Simulation summary

PBEsol predicts that Ga₄Al₂As₃P₃ (space group C2) has a conventional cell volume of 514.3 Å³ and a number of atoms in the cell of 24.

r2SCAN gives Ti5Zn2C3 (space group R-3m) a conventional cell volume (hexagonal axes, Z = 3) of 390.3 Å³ and a volume per atom of 13.01 Å³.

HSE06 predicts that Sc8C2Bi3Pb (space group Amm2) has a cell volume (28 atoms) of 606.5 Å³.

r²SCAN+rVV10 predicts that Al₃Se₂S₂ (space group C2/m) has a volume of the conventional unit cell of 263.1 Å³ and a number of formula units Z of 2.

LDA predicts that tin ditelluride (space group P6₃mc) has a conventional cell volume (Z = 2) of 180.5 Å³ and a volume per atom of 30.08 Å³.

r²SCAN+rVV10 gives Li2PbZnO4 (space group Pmn21) a cell volume (Z = 2) of 192.5 Å³.

TM predicts that IrIn6 (space group P4/mmm) has a volume of the unit cell of 162.2 Å³ and a number of atoms in the cell of 7.

PBEsol gives HfZr3Fe4Cu2 (space group P1) a conventional cell volume (10 atoms) of 149.6 Å³.

r2SCAN predicts that zinc blende aluminium arsenide has a cell volume of 182.9 Å³ and a number of atoms in the cell of 8.

PET-MAD-S 1.6 (machine-learned potential) gives Au3CuSi4 (space group P2/m) a cell volume V of 134.4 Å³ and a number of atoms in the cell of 8.

r2SCAN gives Mg₂Pt₂Ga (space group Immm) a unit-cell volume (Z = 2) of 172.5 Å³.

r2SCAN predicts that ZrRh (space group Pnma) has a unit cell volume of 144.7 Å³, a number of formula units Z of 4 and a volume per atom of 18.09 Å³.